Simulation summary

compound & space group & method & cell volume [Å³] & number of formula units Z \\
\hline
Sr$_{4}$Al$_{5}$Si & Amm2 & SevenNet-0 (machine-learned potential) & 590.2 & 2 \\